Simulation summary

- BaZn(BO₃)F [#174]: HSE06 hybrid DFT (remark: with a line 70% as strong at 389 cm⁻¹) wavenumber of the strongest Raman band above 50 cm⁻¹ at the HSE06 level 204 cm⁻¹